First-principles data

DFT-r2SCAN run on Cu2InGaSe4 (I-42m) finished: Cv (T = 50 K) = 72.8 J/(mol K), Cv (T = 100 K) = 137.6 J/(mol K), Cv (T = 200 K) = 180.0 J/(mol K), Cv (T = 298 K) = 190.4 J/(mol K), Cv (T = 600 K) = 196.8 J/(mol K), Cv (T = 1000 K) = 198.4 J/(mol K)
r2SCAN+rVV10 run on Rb₂Hg₃Se₄ (Ibam, No. 72) finished: Cv (T = 50 K) = 141.3 J/(mol K), Cv (T = 100 K) = 189.0 J/(mol K), Cv (T = 200 K) = 213.3 J/(mol K), Cv (T = 298 K) = 219.6 J/(mol K), Cv (T = 600 K) = 223.2 J/(mol K), Cv (T = 1000 K) = 224.1 J/(mol K)
DFT-r2SCAN run on Gd₃NiAlS₇ (P6₃, No. 173) finished: Cv (T = 50 K) = 71 J/(mol K), Cv (T = 100 K) = 162 J/(mol K), Cv (T = 200 K) = 244 J/(mol K), Cv (T = 298 K) = 271 J/(mol K), Cv (T = 600 K) = 292 J/(mol K), Cv (T = 1000 K) = 296 J/(mol K)
DFT-r2SCAN run on Nb₃O₇F (Cm, No. 8) finished: Cv (T = 50 K) = 24 J/(mol K), Cv (T = 100 K) = 81 J/(mol K), Cv (T = 200 K) = 163 J/(mol K), Cv (T = 298 K) = 205 J/(mol K), Cv (T = 600 K) = 252 J/(mol K), Cv (T = 1000 K) = 265 J/(mol K)
DFT-r2SCAN run on Sc₃GaO (Pm3̄m, No. 221) finished: Cv (T = 50 K) = 22.0 J/(mol K), Cv (T = 100 K) = 60.5 J/(mol K), Cv (T = 200 K) = 96.0 J/(mol K), Cv (T = 298 K) = 109.5 J/(mol K), Cv (T = 600 K) = 120.5 J/(mol K), Cv (T = 1000 K) = 123.0 J/(mol K)
r2SCAN+rVV10 run on KPrTe₄ (P4/nbm, No. 125) finished: Cv (T = 50 K) = 82.8 J/(mol K), Cv (T = 100 K) = 125.4 J/(mol K), Cv (T = 200 K) = 142.8 J/(mol K), Cv (T = 298 K) = 146.4 J/(mol K), Cv (T = 600 K) = 148.8 J/(mol K), Cv (T = 1000 K) = 149.4 J/(mol K)
DFT-r2SCAN run on copper selenophosphate (Cu₃PSe₄) (Pmn2₁, No. 31) finished: Cv (T = 50 K) = 67.2 J/(mol K), Cv (T = 100 K) = 129.6 J/(mol K), Cv (T = 200 K) = 174.4 J/(mol K), Cv (T = 298 K) = 187.2 J/(mol K), Cv (T = 600 K) = 196.0 J/(mol K), Cv (T = 1000 K) = 198.4 J/(mol K)
DFT-r2SCAN run on 3C-aluminum nitride (AlN) finished: Cv (T = 50 K) = 0.8 J/(mol K), Cv (T = 100 K) = 5.4 J/(mol K), Cv (T = 200 K) = 19.0 J/(mol K), Cv (T = 298 K) = 29.6 J/(mol K), Cv (T = 600 K) = 43.0 J/(mol K), Cv (T = 1000 K) = 47.2 J/(mol K) [experiment: AlN (P63mc): heat capacity = 30.4 J/(mol K) (ceramic, 98-99.8% purity)]